Formula & Space group & Functional & Result \\
\hline
GeSe2 & Fdd2 & DFT-PBEsol & cell volume V (Z = 24) 2067 Å³; volume per atom 28.71 Å³ \\
Ga(NH2)Te & Cmc2_1 & HSE06+D3 & volume of the conventional unit cell 311.8 Å³; number of formula units Z 4 \\
Ti-Nb-Ni compound TiNbNi2 & P-3m1 & DFT (r2SCAN) & conventional cell volume (Z = 8) 436.5 Å³ \\
Ge7Si9 & R3m & DFT-PBEsol & volume of the unit cell (hexagonal axes) 1015 Å³; number of atoms in the cell 48 \\
α-BeBr2 & - & PBE+D3(BJ) & cell volume (Z = 4) 315.5 Å³; volume per atom 26.29 Å³ \\
copper aluminum gallium telluride Cu3Al2GaTe6 & P31m & PET-OMat-S (machine-learned potential) & volume of the unit cell 339.5 Å³; number of atoms in the cell 12 \\
lanthanum bismuth telluride La2BiTe & Cmme & DFT-PBEsol & unit-cell volume (Z = 8) 1087 Å³ \\
HfTiZr2Nb2N6 & Amm2 & PET-MAD-S 1.6 (machine-learned potential) & unit cell volume (24 atoms) 270.0 Å³; volume per atom 11.25 Å³ \\